hybrid DFT (HSE06) run on ZnSe, substitutional In impurity at the Zn site finished: trap level E_t − E_v (+1/0) = 2.40 eV, trap depth E_c − E_t (+1/0) = 0.02 eV [measured: ZnSe (F-43m): defect level below the conduction band 28.2 meV (for In, donor), defect level below the conduction band 28.9 meV (for In, donor, Zn site)]
r2SCAN with HSE06 band edges run on rhombohedral Ca2Hf7O16 in R-3, rhombohedral, Hf vacancy, Wyckoff position 18f (0.0, 0.37, 0.89) finished: trap level E_t − E_v (+1/0) = 0.96 eV, trap depth E_c − E_t (+1/0) = 5.02 eV, trap level E_t − E_v (−3/−4) = 2.35 eV, trap depth E_c − E_t (−3/−4) = 3.63 eV
r2SCAN with HSE06 band edges run on monoclinic Al7BN8 in Cm, monoclinic, B-on-Al antisite, Wyckoff position 2a (0.52, 0, 0.0) (remark: further charges may be stable) finished: trap level E_t − E_v (+2/+1) = 0.00 eV, trap depth E_c − E_t (+2/+1) = 5.09 eV, trap level E_t − E_v (+1/0) = 1.04 eV, trap depth E_c − E_t (+1/0) = 4.04 eV
hybrid DFT (HSE06) run on monoclinic Ga2O3, pair made of a substitutional Be impurity at the Ga site and a substitutional Si impurity at the Ga site finished: trap level E_t − E_v (+1/0) = 0.82 eV, trap depth E_c − E_t (+1/0) = 3.36 eV
r2SCAN with HSE06 band edges run on wollastonite (CaSiO3) in P-1, O vacancy, site 2i at 0.24 0.63 0.52 finished: trap level E_t − E_v (+2/0) = 3.19 eV, trap depth E_c − E_t (+2/0) = 3.48 eV, trap level E_t − E_v (0/−1) = 6.45 eV, trap depth E_c − E_t (0/−1) = 0.21 eV
r2SCAN with HSE06 band edges run on MgSiAsP in I212121, Li on Mg's site finished: trap level E_t − E_v (0/−1) = 0.14 eV, trap depth E_c − E_t (0/−1) = 1.75 eV
r2SCAN with HSE06 band edges run on monoclinic CaV2O6 in C2/m, monoclinic, vanadium-on-Ca antisite finished: trap level E_t − E_v (0/−1) = 3.73 eV, trap depth E_c − E_t (0/−1) = 0.77 eV
PBE0 run on zircon (ZrSiO4), O vacancy finished: trap level E_t − E_v (+2/0) = 3.76 eV, trap level E_t − E_v (0/−1) = 6.28 eV, trap level E_t − E_v (−1/−2) = 6.36 eV